Computed values

film of ThNi2(10-10) (P6/mmm) on YSi2(103) (I4_1/amd) / r²SCAN+rVV10 / work of separation: 4.30 J/m² / shortest distance across: 2.18 Å / contact potential: 0.36 eV
film of HfN(100) (Fm-3m) on Nb3Sn(100) (Pm-3n) / r²SCAN+rVV10 / work of separation: 2.89 J/m² / shortest distance across: 2.09 Å / contact potential: -1.48 eV
film of FePt(100) (P4/mmm) on SrAl4O7(001) (C2/c), coincidence cell 3 / r²SCAN+rVV10 (remark: this method failed a lab check: work of separation) / work of separation: 1.38 J/m²
Pmn21 Cu2CdSiS4(110) on P42/mnm SnO2(100) / r²SCAN+rVV10 / work of separation: 0.44 J/m² / shortest distance across: 2.12 Å / interface dipole: -1.02 eV
Im-3m Cs(100) on P6/mmm NdGa2(10-12) / r²SCAN+rVV10 / work of separation: 1.07 J/m² / shortest distance across: 3.71 Å / contact potential: -2.24 eV
C2/m As2Te3(001) on Pbcm CaNb2O4(010) / r²SCAN+rVV10 / work of separation: 0.990 J/m² / shortest distance across: 2.98 Å / interface dipole: 2.14 eV
film of Pd3Sn(110) (Pm-3m) on HfRu(110) (Pm-3m) / r²SCAN+rVV10 / work of separation: 3.78 J/m² / shortest distance across: 2.58 Å / contact potential: -0.16 eV
film of Sb2Te(0001) (P-3m1) on Nb3Ge(111) (Pm-3n) / r²SCAN+rVV10 / work of separation: 2.26 J/m² / shortest distance across: 2.83 Å / contact potential: 0.36 eV
film of Ho2O2Se(01-11) (P-3m1) on SnO(001) (P4/nmm) / r²SCAN+rVV10 / work of separation: 0.48 J/m² / shortest distance across: 3.26 Å / interface dipole: 0.33 eV
film of TiSi2(010) (Cmcm) on W(110) (Im-3m), coincidence cell 3 / r²SCAN+rVV10 / work of separation: 4.71 J/m² / shortest distance across: 2.48 Å / contact potential: 0.285 eV
film of Bi2Te2S(0001) (R-3m) on GeSb2Te4(0001) (R-3m) / r²SCAN+rVV10 / work of separation: 0.32 J/m² / shortest distance across: 3.91 Å
film of CaMg2Bi2(0001) (P-3m1) on BaTiO3(100) (P4mm) / r²SCAN+rVV10 / work of separation: 1.39 J/m² / shortest distance across: 2.04 Å / interface dipole: -0.332 eV